DFT-PBEsol predicts that RbNiBiF6 (space group P3) has a unit cell volume of 160.2 Å³, a number of atoms in the cell of 9 and a volume per atom of 17.80 Å³.

PET-MAD-S 1.6+D3(BJ) (machine-learned potential) predicts that NbAs (space group I41md) has a unit cell volume of 138.0 Å³ and a number of formula units Z of 4.

r2SCAN+D3(BJ) predicts that triclinic C<sub>8</sub>H<sub>8</sub>N<sub>18</sub>O<sub>8</sub> (space group P-1) has a unit cell volume of 422.4 Å³ and a number of formula units Z of 1.

DFT-r2SCAN predicts that trigonal Al<sub>2</sub>Ir<sub>2</sub>Si (space group P-3m1) has a unit cell volume of 75.05 Å³ and a number of formula units Z of 1.